DFT results

r2SCAN predicts that the cesium protactinium uranium oxide Cs2PaUO6 (space group Fm-3m, cubic) has a volume of 17.1 Å^3/atom.
r2SCAN predicts that Sr2Ca3Pt4 intermetallic (space group P2_1/c, monoclinic) has a total DOS at the Fermi energy calculated with SOC of 0.36 per eV per atom.